Calculated properties

Within r2SCAN, PZT 80/20 (Pb₅Zr₄TiO₁₅) (space group P1) is found to have a unit cell volume of 707.0 Å³ and a number of atoms in the cell of 50.
rubidium tetrabromoaurate(III) (RbAuBr₄) (space group P2₁/c) was studied in PET-MAD-S 1.6 (machine-learned potential), where its unit cell volume (12 atoms) equals 413.2 Å³.
Within PBEsol, La₂N₈Na₄ReTc (space group C2) is found to have a unit cell volume of 553.6 Å³ and a number of formula units Z of 2.
Within r2SCAN+U+rVV10, As₄F₂₅Fe₂O (space group Pmc2₁) is found to have a unit cell volume of 838.4 Å³, a number of formula units Z of 2 and a volume per atom of 13.10 Å³.
Within PBEsol, RaBaCu4As4 (space group Cmmm) is found to have a unit cell volume of 409.0 Å³ and a number of atoms in the cell of 20.
Within r2SCAN, Cs3LuV2O8 (space group P21/m) is found to have a unit cell volume (28 atoms) of 525.6 Å³ and a volume per atom of 18.77 Å³.
Within PET-OMat-S (machine-learned potential), Zn2SeTe (space group R3m) is found to have a unit cell volume (hexagonal axes, 12 atoms) of 319.1 Å³.
Within r2SCAN, ordered CaTe₀.₂₅Se₀.₇₅ (space group Pm3̄m) is found to have a unit cell volume of 222.6 Å³ and a number of atoms in the cell of 8.